First-principles data

Within r2SCAN+rVV10, NpH2Br (R-3m, no. 166) is found to have an energy separation to the next valence band of the same spin of 0.07 eV. CsAgBiF6 (P1, no. 1) was studied in r2SCAN, where its energy separation to the next valence band of the same spin equals 0.58 eV. SrAg2TeO6 (P2_1/c, no. 14) was studied in r2SCAN, where its energy separation to the next valence band of the same spin equals 0.00 eV. Li3CrH2O2 (Cmmm, no. 65) was studied in r2SCAN, where its energy separation to the next valence band of the same spin equals 0.34 eV. K2Be2AmF8 (R-3m, no. 166) was studied in r2SCAN, where its energy separation to the next valence band of the same spin equals 0.00 eV. MnCrV4O12 (P1, no. 1) was studied in r2SCAN+U, where its energy separation to the next valence band of the same spin equals 1.04 eV. A-site-ordered spinel LiGaCr4S8 was studied in r2SCAN, where its energy separation to the next valence band of the same spin equals 0.00 eV. Within r2SCAN, LaCeCu2O2Se2 (P4mm, no. 99) is found to have an energy separation to the next valence band of the same spin of 0.00 eV and an absolute energy difference between the majority- and minority-spin VBMs of 0.96 eV. RaNiF4 (Cmc2_1, no. 36) was studied in r2SCAN+U, where its energy separation to the next valence band of the same spin equals 0.00 eV. Sr2GdPaO6 (Fm-3m, no. 225) was studied in r2SCAN, where its energy separation to the next valence band of the same spin equals 0.00 eV. Within r2SCAN, cubic Cu3B7O13I boracite is found to have an energy separation to the next valence band of the same spin of 0.00 eV. Within r2SCAN+U, Mn2Fe5Si8O24 (Pnnm, no. 58) is found to have an energy separation to the next valence band of the same spin of 0.00 eV and an absolute energy difference between the majority- and minority-spin VBMs of 0.08 eV. Within r2SCAN+rVV10, Cs2NpO2S2 (C2/m, no. 12) is found to have an energy separation to the next valence band of the same spin of 0.03 eV. Rb4Fe2O5 (C2/c) was studied in r2SCAN+U, where its energy separation to the next valence band of the same spin equals 0.00 eV. Ra3VO5 (I4/mcm, no. 140) was studied in r2SCAN+U, where its energy separation to the next valence band of the same spin equals 1.37 eV. PbRu2O6 (P-31m, no. 162) was studied in r2SCAN, where its energy separation to the next valence band of the same spin equals 0.38 eV. Tl2CuCdCl6 (I4/m, no. 87) was studied in r2SCAN+rVV10, where its energy separation to the next valence band of the same spin equals 0.03 eV. Within r2SCAN+rVV10, Ag2PbAuCl6 (P-1, no. 2) is found to have an energy separation to the next valence band of the same spin of 0.17 eV. Within r2SCAN, silver chromium disulfide (R3m, no. 160) is found to have an energy separation to the next valence band of the same spin of 0.00 eV. NaTl3Np2S6 (C2/m, no. 12) was studied in r2SCAN+rVV10, where its energy separation to the next valence band of the same spin equals 0.24 eV. Within r2SCAN+U, ZrGeMoO6 (P4_2nm, no. 102) is found to have an energy separation to the next valence band of the same spin of 0.00 eV. LaTiS3 (Pnma, no. 62) was studied in r2SCAN, where its energy separation to the next valence band of the same spin equals 0.00 eV. Within r2SCAN+U, MgV2O5 (Cmcm, no. 63) is found to have an energy separation to the next valence band of the same spin of 0.00 eV. Within r2SCAN+U, TlFe(AsO4)2 (I-4m2) is found to have an energy separation to the next valence band of the same spin of 0.03 eV.